Calculated properties

| crystal | space group | system | functional | remark | electron effective mass m* [m_e] |
|---|---|---|---|---|---|
| monoclinic MnNb(PO4)2 | P21/m | - | r²SCAN+U | - | 11.00 |
| Ca4O4Br3Cl | Cm | - | HSE06+D3(BJ) | doubtful | 1.28 |
| Cs2AgCl7 | I4/mmm | - | r2SCAN | - | 0.56 |
| monoclinic CeGaSe2 | P21/m | - | r2SCAN | - | 8.70 |
| orthorhombic K2PtS2 | Cmc21 | - | r2SCAN | - | 0.75 |
| NaSmP2S6 | P21/c | - | r2SCAN | - | 3.80 |
| Na2BeGeS4 | I-4 | - | PBEsol | - | 2.27 |
| RbLiPtF6 | P-31c | - | SCAN+rVV10 | doubtful | 6.68 |
| orthorhombic PbH3BrClF | Pnma | pressurized to 4 GPa | HSE06+D3(BJ) | - | 0.80 |
| orthorhombic MnFe3O5 | Cmcm | - | r²SCAN+U | - | 9.90 |
| orthorhombic SnPbO2 | Pmn21 | superlattice with a 2 + 2 repeat | TASK | - | 0.42 |
| HgScAlSe2Te2 | C2 | - | HSE06 | - | 0.24 |
| KPaUO6 | Imma | - | r2SCAN | - | 28.00 |
| Na5PuO6 | C2/m | - | r2SCAN | - | 11.00 |
| orthorhombic ordered Sr0.25Ca0.75Te0.75S0.25 | Amm2 | - | PBEsol | doubtful | 0.34 |
| triclinic C15H12N6O3Zn | P-1 | - | r²SCAN+rVV10 | - | 11.00 |